DFT results

[r2SCAN] LaCeO₂Se in P3m1: magnetic moment per formula unit = 1.0 μB
[TASK] Na4IrS4 in C2/m (remark: not the ground state): magnetic moment = 3.00 μB per formula unit
[r2SCAN] PbTi₃O₇ in P2₁/m: net moment = 0.00 μB per formula unit
[PBEsol] HfZrIrCo in F4̄3m (remark: not the ground state): total magnetic moment per formula unit = 0.99 μB
[r2SCAN] GeIr2O6 in Pmma: total magnetic moment = 0.00 μB per formula unit
[r2SCAN] HfMnRhFe in P4̄2m (remark: another spin order may be lower): magnetic moment = 4.49 μB per formula unit
[LDA] Co₂Ge in Pnma: net moment per formula unit = 1.41 μB
[r2SCAN+rVV10] RbPaTe₂ in R3̄m: total spin moment = 0.00 μB per formula unit
[r2SCAN] Li₆LaAs₃ in P6₃mc: total spin moment = 0.00 μB/formula unit
[r2SCAN] Lu₂Sc₇Cl₁₁ in Amm2: net moment = 0.41 μB per formula unit
[r2SCAN+rVV10] Hg₃GeO₄ in P1: magnetic moment = 0.00 μB/formula unit
[PBEsol] RuCoNi in P3m1 (remark: another spin order may be lower): net moment = 1.82 μB per formula unit
[r2SCAN] Pd₂AuGaO₅ in P2₁/m: total spin moment per formula unit = 0.00 μB
[r2SCAN] Mn₃Rh₂Pt in P3̄m1: magnetic moment = 0.00 μB/formula unit
[PBE] CeThP₂ in P4/mmm: total magnetic moment = 0.66 μB/formula unit
[r2SCAN] AgB₃O₅ in Pna2₁: total magnetic moment = 0.00 μB/formula unit
[r2SCAN+rVV10] La₄Ti₃O₁₂ in R3̄: magnetic moment per formula unit = 0.00 μB
[SCAN] Hf₂WTiO₈ in Cmm2 (remark: another spin order may be lower): net magnetic moment per formula unit = 2.00 μB
[HSE06] Na₂ZnPtO₄ in P2/c: magnetic moment = 0.00 μB per formula unit
[PBEsol] Nb₁₂AlGe₂Te in Fm3̄: net moment = 0.00 μB/formula unit
[r2SCAN+rVV10] weberite-type Sm₃TaO₇ in C222₁ (remark: 4f moments left out): total spin moment = 0.00 μB per formula unit
[r2SCAN] EuInN in P4/nmm: magnetic moment per formula unit = 6.7 μB
[r2SCAN] LuGaO2 in P63mc: total spin moment = 0.00 μB/formula unit
[r2SCAN] Li₃Ni₂Al₄ in P3̄m1: net moment = 0.00 μB per formula unit